Simulation summary

[r2SCAN shifted to the HSE06 gap + SOC] K2Sc2ZrTe6 (potassium scandium zirconium telluride) (space group C2/m): refractive index extrapolated to infinite wavelength = 2.92, electronic part of the relative permittivity (εel) = 8.51, refractive index at 589 nm = 3.32, Δn(λ → ∞) = 0.558, Δn at 589 nm = 0.589, absorption threshold for vertical transitions at α = 1 μm⁻¹ = 1.20 eV
[r2SCAN+rVV10 shifted to the HSE06 gap] Rb2UTaS6 (rubidium uranium tantalum sulfide) (space group R-3m): refractive index extrapolated to infinite wavelength = 2.92, electronic part of the relative permittivity (εel) = 8.55, refractive index at 589 nm = 3.37, Δn(λ → ∞) = 0.430, Δn at 589 nm = 0.561, absorption threshold for vertical transitions at α = 1 μm⁻¹ = 0.98 eV
[r2SCAN+U shifted to the HSE06 gap] MgFe2PdO6 (magnesium iron palladium oxide) (space group R3): refractive index extrapolated to infinite wavelength = 2.57, electronic part of the relative permittivity (εel) = 6.62, refractive index at 589 nm = 2.85, Δn(λ → ∞) = 0.013, Δn at 589 nm = 0.018, Abbe number = 5.3
[r2SCAN+rVV10 shifted to the HSE06 gap] C6H4KNO3 (space group P21/c): refractive index extrapolated to infinite wavelength = 1.89, electronic part of the relative permittivity (εel) = 3.58, refractive index at 589 nm = 2.08, Δn(λ → ∞) = 0.459, Δn at 589 nm = 0.781, absorption threshold for vertical transitions at α = 1 μm⁻¹ = 2.69 eV
[r2SCAN+rVV10 shifted to the HSE06 gap] Rb3Nd2DySe6 (space group C2/m): refractive index extrapolated to infinite wavelength = 2.27, electronic part of the relative permittivity (εel) = 5.17, refractive index at 589 nm = 2.43, Δn(λ → ∞) = 0.120, Δn at 589 nm = 0.168, Abbe number = 10
[r2SCAN+U+rVV10 shifted to the HSE06 gap] Pb3MnBr8 (lead manganese bromide) (space group C222): refractive index extrapolated to infinite wavelength = 2.17, electronic part of the relative permittivity (εel) = 4.69, refractive index at 589 nm = 2.30, Δn(λ → ∞) = 0.114, Δn at 589 nm = 0.182, Abbe number = 9.8
[r2SCAN+rVV10 shifted to the HSE06 gap] TlPuI4 (thallium plutonium iodide) (space group C2/m): refractive index extrapolated to infinite wavelength = 2.08, electronic part of the relative permittivity (εel) = 4.33, refractive index at 589 nm = 2.17, Δn(λ → ∞) = 0.097, Δn at 589 nm = 0.114, absorption threshold for vertical transitions at α = 1 μm⁻¹ = 2.53 eV
[r2SCAN+U shifted to the HSE06 gap] Na2CoFeF8 (space group Cmmm): refractive index extrapolated to infinite wavelength = 1.50, electronic part of the relative permittivity (εel) = 2.24, refractive index at 589 nm = 1.52, Δn(λ → ∞) = 0.139, Δn at 589 nm = 0.157, Abbe number = 33
[r2SCAN+rVV10 shifted to the HSE06 gap] C16H15Cl2NO2S (space group P-1): refractive index extrapolated to infinite wavelength = 1.77, electronic part of the relative permittivity (εel) = 3.13, refractive index at 589 nm = 1.81, Δn(λ → ∞) = 0.223, Δn at 589 nm = 0.256, Abbe number = 25
[r2SCAN+rVV10 shifted to the HSE06 gap] CsUH2Cl8 (space group P-1): refractive index extrapolated to infinite wavelength = 1.72, electronic part of the relative permittivity (εel) = 2.97, refractive index at 589 nm = 1.75, Δn(λ → ∞) = 0.051, Δn at 589 nm = 0.054, Abbe number = 33
[r2SCAN+U shifted to the HSE06 gap] FeAu3O6 (iron gold oxide) (space group C2/m): refractive index extrapolated to infinite wavelength = 2.56, electronic part of the relative permittivity (εel) = 6.56, refractive index at 589 nm = 2.76, Δn(λ → ∞) = 0.498, Δn at 589 nm = 0.586, absorption threshold for vertical transitions at α = 1 μm⁻¹ = 2.69 eV
[r2SCAN shifted to the HSE06 gap] La2HfVN5 (space group Cmc21): refractive index extrapolated to infinite wavelength = 2.82, electronic part of the relative permittivity (εel) = 7.98, refractive index at 589 nm = 3.12, Δn(λ → ∞) = 0.171, Δn at 589 nm = 0.276, absorption threshold for vertical transitions at α = 1 μm⁻¹ = 2.23 eV